Within PBEsol+DMFT, the (100) surface of ThCr2Si2-type HoFe2Si2 (I4/mmm) (3.9 Å film) is found to have a γ_el of 62.55 mJ/(mol K²).

TiCo5 (F-43m) (+2.25% biaxial strain in the (001) plane) was studied in PBEsol+DMFT, where its γ_el equals 90.48 mJ/(mol K²).